| formula | space group | method | theoretical VBM–CBM gap [eV] |
|---|---|---|---|
| tetragonal ordered TaW0.8Mo0.2 | P4/mmm, #123 | r2SCAN+rVV10 | 0.00 |
| triclinic CdAg2GeTeSe3 | P1, #1 | an optimally tuned hybrid with spin-orbit coupling | 1.27 |